Calculated properties

Within r2SCAN+rVV10, KGaSnTe3 (Cmcm) is found to have a volume-specific absorption cross-section σ_abs/V of a small sphere in H₂O (400–700 nm) of 6.9 μm²/μm³ and a volume-specific absorption cross-section σ_abs/V of a small sphere in H₂O (700–1350 nm) of 2.3 μm²/μm³.

Rh4Zn3Si (I4/mmm) was studied in r2SCAN, where its volume-specific absorption cross-section σ_abs/V of a small sphere in H₂O (400–700 nm) equals 16 μm²/μm³ and its volume-specific absorption cross-section σ_abs/V of a small sphere in H₂O (700–1350 nm) equals 7.6 μm²/μm³.

Within r2SCAN, La2ScZrP4 (P2/m) is found to have a volume-specific absorption cross-section σ_abs/V of a small sphere in H₂O (400–700 nm) of 12 μm²/μm³ and a volume-specific absorption cross-section σ_abs/V of a small sphere in H₂O (700–1350 nm) of 5.6 μm²/μm³.

Within r2SCAN, Mg3Cu2 (P-3m1) is found to have a volume-specific absorption cross-section σ_abs/V of a small sphere in H₂O (400–700 nm) of 20 μm²/μm³ and a volume-specific absorption cross-section σ_abs/V of a small sphere in H₂O (700–1350 nm) of 3.6 μm²/μm³.

Within r2SCAN, YAuGa2 (Cmcm) is found to have a volume-specific absorption cross-section σ_abs/V of a small sphere in H₂O (400–700 nm) of 12 μm²/μm³ and a volume-specific absorption cross-section σ_abs/V of a small sphere in H₂O (700–1350 nm) of 4.0 μm²/μm³.

Sr2MgPd3Al4 (P-4m2) was studied in r2SCAN, where its volume-specific absorption cross-section σ_abs/V of a small sphere in H₂O (400–700 nm) equals 39 μm²/μm³ and its volume-specific absorption cross-section σ_abs/V of a small sphere in H₂O (700–1350 nm) equals 3.3 μm²/μm³.

Within r2SCAN, ordered Hf0.5Ti0.5As (P6_3mc) is found to have a volume-specific absorption cross-section σ_abs/V of a small sphere in H₂O (400–700 nm) of 16 μm²/μm³ and a volume-specific absorption cross-section σ_abs/V of a small sphere in H₂O (700–1350 nm) of 5.7 μm²/μm³.

Within r2SCAN, cubic Laves phase TbAl2 is found to have a volume-specific absorption cross-section σ_abs/V of a small sphere in H₂O (400–700 nm) of 12 μm²/μm³ and a volume-specific absorption cross-section σ_abs/V of a small sphere in H₂O (700–1350 nm) of 4.1 μm²/μm³.

Within r2SCAN, ScW4Mo5 (P4/mmm) is found to have a volume-specific absorption cross-section σ_abs/V of a small sphere in H₂O (400–700 nm) of 11 μm²/μm³ and a volume-specific absorption cross-section σ_abs/V of a small sphere in H₂O (700–1350 nm) of 3.4 μm²/μm³.

Within r2SCAN+rVV10, Ba2Pd3SnSb4 (P-4m2) is found to have a volume-specific absorption cross-section σ_abs/V of a small sphere in H₂O (400–700 nm) of 19 μm²/μm³ and a volume-specific absorption cross-section σ_abs/V of a small sphere in H₂O (700–1350 nm) of 7.7 μm²/μm³.

Within r2SCAN, LaAuZn2 (Cmcm) is found to have a volume-specific absorption cross-section σ_abs/V of a small sphere in H₂O (400–700 nm) of 19 μm²/μm³ and a volume-specific absorption cross-section σ_abs/V of a small sphere in H₂O (700–1350 nm) of 5.6 μm²/μm³.

SrCuGaAl (R3m) was studied in r2SCAN, where its volume-specific absorption cross-section σ_abs/V of a small sphere in H₂O (400–700 nm) equals 20 μm²/μm³ and its volume-specific absorption cross-section σ_abs/V of a small sphere in H₂O (700–1350 nm) equals 7.6 μm²/μm³.

HfZrNi4 (F-43m) was studied in r2SCAN, where its volume-specific absorption cross-section σ_abs/V of a small sphere in H₂O (400–700 nm) equals 14 μm²/μm³ and its volume-specific absorption cross-section σ_abs/V of a small sphere in H₂O (700–1350 nm) equals 2.5 μm²/μm³.

Ca2LaCu4Ga2 (C2/m) was studied in r2SCAN, where its volume-specific absorption cross-section σ_abs/V of a small sphere in H₂O (400–700 nm) equals 28 μm²/μm³ and its volume-specific absorption cross-section σ_abs/V of a small sphere in H₂O (700–1350 nm) equals 5.0 μm²/μm³.

Hf4Rh2In5 (P2/m) was studied in r2SCAN, where its volume-specific absorption cross-section σ_abs/V of a small sphere in H₂O (400–700 nm) equals 14 μm²/μm³ and its volume-specific absorption cross-section σ_abs/V of a small sphere in H₂O (700–1350 nm) equals 4.4 μm²/μm³.

Within r2SCAN, La10Sn4O3 (I4/mmm) is found to have a volume-specific absorption cross-section σ_abs/V of a small sphere in H₂O (400–700 nm) of 20 μm²/μm³ and a volume-specific absorption cross-section σ_abs/V of a small sphere in H₂O (700–1350 nm) of 8.7 μm²/μm³.

Within r2SCAN, TmZnGa (P6_3/mmc) is found to have a volume-specific absorption cross-section σ_abs/V of a small sphere in H₂O (400–700 nm) of 20 μm²/μm³ and a volume-specific absorption cross-section σ_abs/V of a small sphere in H₂O (700–1350 nm) of 6.0 μm²/μm³.

Within r2SCAN, LaRuSn2 (P2_1/m) is found to have a volume-specific absorption cross-section σ_abs/V of a small sphere in H₂O (400–700 nm) of 14 μm²/μm³ and a volume-specific absorption cross-section σ_abs/V of a small sphere in H₂O (700–1350 nm) of 6.0 μm²/μm³.

Within r2SCAN, TaV5S2 (Immm) is found to have a volume-specific absorption cross-section σ_abs/V of a small sphere in H₂O (400–700 nm) of 10 μm²/μm³ and a volume-specific absorption cross-section σ_abs/V of a small sphere in H₂O (700–1350 nm) of 4.2 μm²/μm³.

Ba2Pt4Ge3Sb (P-4m2) was studied in r2SCAN, where its volume-specific absorption cross-section σ_abs/V of a small sphere in H₂O (400–700 nm) equals 25 μm²/μm³ and its volume-specific absorption cross-section σ_abs/V of a small sphere in H₂O (700–1350 nm) equals 5.5 μm²/μm³.

Within r2SCAN, SrPdZnSb2 (P4/nmm) is found to have a volume-specific absorption cross-section σ_abs/V of a small sphere in H₂O (400–700 nm) of 13 μm²/μm³ and a volume-specific absorption cross-section σ_abs/V of a small sphere in H₂O (700–1350 nm) of 8.2 μm²/μm³.

Within r2SCAN, Ba2AgAu6Sn (C2/m) is found to have a volume-specific absorption cross-section σ_abs/V of a small sphere in H₂O (400–700 nm) of 28 μm²/μm³ and a volume-specific absorption cross-section σ_abs/V of a small sphere in H₂O (700–1350 nm) of 4.7 μm²/μm³.

MnRhAu2 (P4/mmm) was studied in r2SCAN, where its volume-specific absorption cross-section σ_abs/V of a small sphere in H₂O (400–700 nm) equals 13 μm²/μm³ and its volume-specific absorption cross-section σ_abs/V of a small sphere in H₂O (700–1350 nm) equals 5.0 μm²/μm³.

VRhGa (P63/mmc) was studied in r2SCAN, where its volume-specific absorption cross-section σ_abs/V of a small sphere in H₂O (400–700 nm) equals 14 μm²/μm³ and its volume-specific absorption cross-section σ_abs/V of a small sphere in H₂O (700–1350 nm) equals 4.1 μm²/μm³.